Calculated properties

La₂As (space group I4/mmm, tetragonal); r2SCAN+rVV10; bulk modulus 63 GPa
Sr₂Cu₂CoO₂S₂ (space group I4/mmm, tetragonal); r²SCAN; bulk modulus 90 GPa
K₂AcSbS₄ (space group P2/m, monoclinic); GGA-PBEsol; bulk modulus 40 GPa
Y₂TiNbGe₂ (space group P4̄m2, tetragonal); GGA-PBEsol; bulk modulus 101 GPa